Simulation summary

Within derived from displacements and Berry phases for the dielectric response (r2SCAN), Cd3MnTe4 [Pmm2] is found to have a lowest polar vibration of 132 cm⁻¹.
Mn3TeO6 [R-3] was studied in derived from displacements and Berry phases for the dielectric response (r2SCAN+U), where its lowest polar vibration equals 118 cm⁻¹.